First-principles data

| Formula | Space group | System | Method | Remark | Result |
|---|---|---|---|---|---|
| monoclinic BeAs2 | C2/c | - | r2SCAN with spin–orbit coupling | The undoped crystal's own electrons and holes change the coefficient by 10 μV/K or more up to 10¹⁸ per cm³ at 600 K and up to 10¹⁹ at 900 K, and the second set's often at heavier doping and lower temperature too. Those values hang on the gap, and on giving electrons and holes the same relaxation time. r2SCAN usually makes a gap too narrow. HSE06 gives these bands a gap of 0.92 eV | undoped conductivity over relaxation time (third, 300 K) 3.9e-05 ×10¹⁸ per Ω m s; undoped conductivity over relaxation time (third, 600 K) 0.025 ×10¹⁸ per Ω m s; undoped conductivity over relaxation time (third, 900 K) 0.30 ×10¹⁸ per Ω m s |
| monoclinic Ru2CaSrO6 | C2/m | - | SevenNet-0 (machine-learned potential) | without LO-TO splitting | highest zone-center phonon 529 cm-1 |
| tetragonal Zn2Ag2La | I4/mmm | - | DFT-r2SCAN | - | resistivity times mean free path along worst axis 17.1 ×10⁻¹⁶ Ω m² |
| tetragonal AlPt4Ni3 | I4/mmm | - | DFT-r2SCAN | - | calculated band gap with spin-orbit coupling 0.00 eV |
| orthorhombic Al5PtCoTa | Pmm2 | keeping the TaCoNiAl5 lattice | DFT-r2SCAN | - | elastic Debye temperature 470.7 K |
| tetragonal La5P4O | I4 | - | r2SCAN+rVV10 | - | colour CIELAB (L*) 61; colour CIELAB (a*) 1; colour CIELAB (b*) 2; colour CIELAB (C*) 2 |
| K2Zr(C2O4)3·2H2O | C2/c | - | r2SCAN+rVV10 shifted to the HSE06 gap | - | refractive index at long wavelengths 1.59; electronic permittivity 2.53; refractive index at 589 nm 1.61; birefringence at long wavelengths 0.107; birefringence at 589 nm 0.115; Abbe number 43 |
| cubic Fe22MgB6 | Fm-3m | - | DFT-r2SCAN | - | field gradient Vzz (Mg) 0.00 ×10²¹ V/m²; field gradient Vzz (B) 0.36 ×10²¹ V/m²; field gradient's asymmetry (B) 0.00; quadrupole coupling size (B) 0.350 MHz; highest NQR line (B) 0.175 MHz |